DFT results

## AlAuSe₂ (space group P3m1)
PBEsol results
unit cell volume (4 atoms): 98.86 Å³
volume per atom: 24.71 Å³

## Be₂Ti₅B₄ (space group Imm2)
r²SCAN results
unit cell volume: 239.8 Å³
number of formula units Z: 2

## InGa3P2Sb2 (space group Cc)
r²SCAN results
unit cell volume: 825.3 Å³
number of atoms in the cell: 32

## Ta₃CuS₆ (space group P6₃/mcm)
r²SCAN+rVV10 results
unit cell volume (Z = 2): 350.4 Å³

## rock-salt zirconium nitride
PET-OMat-S (machine-learned potential) results
unit cell volume (Z = 4): 97.07 Å³

## B20 RuGe (space group P213)
PBEsol results
unit cell volume (Z = 4): 112.6 Å³

## Sn₂GeSi (space group Pmm2)
GFN1-xTB (tight binding) results
unit cell volume: 110.5 Å³
number of formula units Z: 1
volume per atom: 27.63 Å³

## La2C2Te (space group P3121)
PBEsol results
unit cell volume (15 atoms): 340.1 Å³

## Al₅GaP₃As₃ (space group P3m1)
PBEsol results
unit cell volume (12 atoms): 259.5 Å³
volume per atom: 21.62 Å³

## Hg₃Cd₂STe₄ (space group Cm)
Stillinger-Weber (force field) results
unit cell volume: 636.1 Å³
number of atoms in the cell: 20

## KV2O4 (space group C2/m)
PBE results
unit cell volume (14 atoms): 188.7 Å³

## Co₂CaB₂N (space group I4/mmm)
r²SCAN results
remark: doubtful
unit cell volume (Z = 2): 123.6 Å³